Simulation summary

Q: What does r²SCAN+rVV10 give for amorphous GeSe (remark: a learned potential made the glass)?
A: The phonon entropy at 300 K is 4.79 k_B per atom and the zero-point energy is 26.7 meV/atom.

Task: estimate the PBEsol+DMFT result for the (100) facet of RuCoNi (space group C2/m) (10.5 Å thin film).
Answer: Sommerfeld coefficient 32.58 mJ/(mol K²)

Task: estimate the r2SCAN result for Y2In2Al (space group P4/mbm).
Answer: energy above the convex hull 78 meV/atom, E$_{coh}$ 3.86 eV per atom, DOS at the Fermi level 0.44 per eV per atom, bare electronic specific heat coefficient γ 5.15 mJ/(mol K²) and D$_{calc}$ 5.70 g/cc

Q: What does r²SCAN+rVV10 give for Ta4BTe4 (space group Pbam)?
A: The energy above the convex hull is 10 meV/atom, the E$_{coh}$ is 6.03 eV per atom, the DOS at the Fermi level is 0.45 per eV per atom, the bare electronic specific heat coefficient γ is 9.54 mJ/(mol K²), the D$_{calc}$ is 9.28 g/cc and the ΔE$_f$ with SOC is -0.516 eV per atom.

Q: What does PBEsol+DMFT give for BaPdZnAs$_2$ (space group I$\bar{4}$m2)?
A: The Sommerfeld coefficient is 6.015 mJ/(mol K²).

Q: What does PBEsol+DMFT give for D019 Ti3In (space group P63/mmc)?
A: The Sommerfeld coefficient is 11.952 mJ/(mol K²).

Task: estimate the r²SCAN+rVV10 result for ordered Mg$_{0.75}$Cd$_{0.25}$Se (space group P$\bar{4}$3m).
Answer: heat capacity at 50 K and constant volume 16.0 J/(mol K), heat capacity at 100 K and constant volume 30.2 J/(mol K), heat capacity at 200 K and constant volume 42.6 J/(mol K), heat capacity at 298 K and constant volume 46.4 J/(mol K), heat capacity at 600 K and constant volume 49.0 J/(mol K) and heat capacity at 1000 K and constant volume 49.6 J/(mol K)

Task: estimate the r²SCAN+U result for MgW$_4$O$_{12}$ (space group P1).
Answer: heat capacity at 50 K and constant volume 42 J/(mol K), heat capacity at 100 K and constant volume 122 J/(mol K), heat capacity at 200 K and constant volume 248 J/(mol K), heat capacity at 298 K and constant volume 314 J/(mol K), heat capacity at 600 K and constant volume 388 J/(mol K) and heat capacity at 1000 K and constant volume 410 J/(mol K)

Q: What does r²SCAN+U, quasi-harmonic to first order, at constant pressure, with the electrons' part, if any give for Cu5O2(AsO4)2 (space group P-1)?
A: The constant-pressure heat capacity C$_p$ at 300 K calculated with r2SCAN+U is 323 J/(mol K).

Task: estimate the PBEsol+DMFT result for SrTi$_2$Pt$_2$ (space group I4/mmm) (using the SrZr$_2$Pt$_2$ cell parameters).
Answer: Sommerfeld coefficient 11.210 mJ/(mol K²)

Task: estimate the r²SCAN+rVV10 result for Fr$_2$ScTe$_3$ (space group Cmcm).
Answer: energy above the convex hull 35 meV/atom, DOS at the Fermi level 0.09 per eV per atom, bare electronic specific heat coefficient γ 1.32 mJ/(mol K²), D$_{calc}$ 5.45 g/cc and ΔE$_f$ with SOC -1.269 eV per atom

Task: estimate the r2SCAN result for TiWFe4 (space group F-43m).
Answer: energy above the convex hull 133 meV/atom, E$_{coh}$ 5.19 eV per atom, DOS at the Fermi level 1.12 per eV per atom, bare electronic specific heat coefficient γ 15.84 mJ/(mol K²), D$_{calc}$ 9.74 g/cc and ΔE$_f$ with SOC 0.027 eV per atom

Task: estimate the r2SCAN result for NbRu$_2$Au (space group P4/mmm).
Answer: energy above the convex hull 53 meV/atom, E$_{coh}$ 5.75 eV per atom, DOS at the Fermi level 0.53 per eV per atom, bare electronic specific heat coefficient γ 4.96 mJ/(mol K²), D$_{calc}$ 13.47 g/cc and ΔE$_f$ with SOC -0.170 eV per atom

Q: What does PBEsol+DMFT give for the (010) facet of V$_2$IrTe$_6$ (space group C2/m) (5.9 Å thin film)?
A: The Sommerfeld coefficient is 13.734 mJ/(mol K²).

Task: estimate the PBEsol+DMFT result for Ti3Al2 (space group C2/m).
Answer: Sommerfeld coefficient 17.475 mJ/(mol K²)

Q: What does PBEsol+DMFT give for CaNi$_3$Si$_2$ (space group P6/mmm)?
A: The Sommerfeld coefficient is 8.892 mJ/(mol K²).

Q: What does PET-OMat, harmonic, at constant volume, on a structure that the potential relaxed and DFT didn't give for MgNi$_2$Bi (space group Cmcm)?
A: The MLIP harmonic C$_V$(298 K) is 94.4 J/(mol K).

As measured, AgTe (empressite, Pnma) has a density of 7.61 g/cm³ (calculated from cell, X-ray).
Q: What does r²SCAN+rVV10 give for AgTe (space group C2/m)?
A: The energy above the convex hull is 30 meV/atom, the E$_{coh}$ is 2.87 eV per atom, the DOS at the Fermi level is 0.41 per eV per atom, the bare electronic specific heat coefficient γ is 1.94 mJ/(mol K²), the D$_{calc}$ is 7.69 g/cc and the ΔE$_f$ with SOC is -0.029 eV per atom.

Task: estimate the r2SCAN result for Ti$_2$Ta$_2$Ir (space group I4/mmm).
Answer: energy above the convex hull 66 meV/atom, E$_{coh}$ 6.90 eV per atom, DOS at the Fermi level 0.91 per eV per atom, bare electronic specific heat coefficient γ 10.70 mJ/(mol K²), D$_{calc}$ 13.18 g/cc and ΔE$_f$ with SOC -0.420 eV per atom

Q: What does r2SCAN give for Sr$_2$LaIrO$_6$ (space group R$\bar{3}$)?
A: The 50 K vibrational entropy is 25 J/(mol K), the 100 K vibrational entropy is 80 J/(mol K), the 200 K vibrational entropy is 180 J/(mol K), the 298 K vibrational entropy is 257 J/(mol K), the 600 K vibrational entropy is 415 J/(mol K) and the 1000 K vibrational entropy is 539 J/(mol K).

Task: estimate the r2SCAN result for Zr$_6$CoP$_2$ (space group P$\bar{6}$2m).
Answer: energy above the convex hull 49 meV/atom, E$_{coh}$ 5.91 eV per atom, DOS at the Fermi level 0.90 per eV per atom, bare electronic specific heat coefficient γ 19.17 mJ/(mol K²) and D$_{calc}$ 6.65 g/cc

Q: What does PBEsol give for NbAl3 (space group P4/mmm)?
A: The S at 298.15 K is 107.40 J/(mol K).

Task: estimate the r²SCAN+rVV10 result for Sc$_2$VTe$_4$ (space group Cm).
Answer: heat capacity at 50 K and constant volume 65.8 J/(mol K), heat capacity at 100 K and constant volume 123.9 J/(mol K), heat capacity at 200 K and constant volume 158.2 J/(mol K), heat capacity at 298 K and constant volume 166.6 J/(mol K), heat capacity at 600 K and constant volume 172.9 J/(mol K) and heat capacity at 1000 K and constant volume 173.6 J/(mol K)

Q: What does r2SCAN give for Zr$_2$PdAl$_3$ (space group R$\bar{3}$m)?
A: The energy above the convex hull is 0.0 meV/atom, the E$_{coh}$ is 5.13 eV per atom, the DOS at the Fermi level is 0.51 per eV per atom, the bare electronic specific heat coefficient γ is 7.26 mJ/(mol K²) and the D$_{calc}$ is 5.89 g/cc.

Task: estimate the r2SCAN result for ScZrCoNi (space group F-43m).
Answer: energy above the convex hull 59 meV/atom, E$_{coh}$ 5.12 eV per atom, DOS at the Fermi level 0.74 per eV per atom, bare electronic specific heat coefficient γ 7.00 mJ/(mol K²) and D$_{calc}$ 6.54 g/cc

Task: estimate the r2SCAN result for BaAu$_3$Ga (space group I4mm).
Answer: energy above the convex hull 18 meV/atom, E$_{coh}$ 3.65 eV per atom, DOS at the Fermi level 0.41 per eV per atom, bare electronic specific heat coefficient γ 4.85 mJ/(mol K²), D$_{calc}$ 11.25 g/cc and ΔE$_f$ with SOC -0.611 eV per atom

Task: estimate the r2SCAN result for MgCd7O8 (space group P3m1).
Answer: 50 K vibrational entropy 66 J/(mol K), 100 K vibrational entropy 158 J/(mol K), 200 K vibrational entropy 315 J/(mol K), 298 K vibrational entropy 440 J/(mol K), 600 K vibrational entropy 693 J/(mol K) and 1000 K vibrational entropy 890 J/(mol K)

Task: estimate the r²SCAN+rVV10 result for K$_3$SbS$_3$ (space group P2$_1$3).
Answer: 50 K vibrational entropy 39.9 J/(mol K), 100 K vibrational entropy 106.4 J/(mol K), 200 K vibrational entropy 203.7 J/(mol K), 298 K vibrational entropy 268.1 J/(mol K), 600 K vibrational entropy 386.4 J/(mol K) and 1000 K vibrational entropy 474.6 J/(mol K)

Task: estimate the r2SCAN result for SrPd$_5$Ge$_2$ (space group Immm).
Answer: energy above the convex hull 4 meV/atom, E$_{coh}$ 4.38 eV per atom, DOS at the Fermi level 0.41 per eV per atom, bare electronic specific heat coefficient γ 7.76 mJ/(mol K²) and D$_{calc}$ 8.87 g/cc

Q: What does r2SCAN give for Mg$_4$Zr$_5$ (space group I4/mmm)?
A: The energy above the convex hull is 67 meV/atom, the E$_{coh}$ is 3.87 eV per atom, the DOS at the Fermi level is 0.76 per eV per atom, the bare electronic specific heat coefficient γ is 16.11 mJ/(mol K²) and the D$_{calc}$ is 4.52 g/cc.

Q: What does r2SCAN give for LaMgAuP$_2$ (space group P3m1)?
A: The heat capacity at 50 K and constant volume is 39.5 J/(mol K), the heat capacity at 100 K and constant volume is 75.0 J/(mol K), the heat capacity at 200 K and constant volume is 106.0 J/(mol K), the heat capacity at 298 K and constant volume is 115.5 J/(mol K), the heat capacity at 600 K and constant volume is 122.5 J/(mol K) and the heat capacity at 1000 K and constant volume is 124.0 J/(mol K).

Experimentally, TiN (Fm-3m) has a standard entropy of 7.24 cal/(mol K) (298 K, nonstoichiometric compound).
Task: estimate the r²SCAN, harmonic result for rock-salt TiN (space group Fm$\bar{3}$m).
Answer: upper bound over lower bound of the lowest forbidden phonon frequency range (DFT-r2SCAN, 1 if there is none) 1.68, DFT-r2SCAN zero point energy 73.2 meV/atom and DFT (r2SCAN) vibrational entropy at T = 298 K 30.4 J/(mol K)